Formula & Symmetry & System & Method & Phonon thermal conductivity along the a axis [W m⁻¹ K⁻¹] & Lattice thermal conductivity κ$_l$ in the b direction [W m⁻¹ K⁻¹] & κ$_L$,c [W m⁻¹ K⁻¹] \\
\hline
Al$_2$CaN$_6$Si$_2$Sr & P1 & 600 K & r²SCAN & 6.2 & 6.7 & 6.2 \\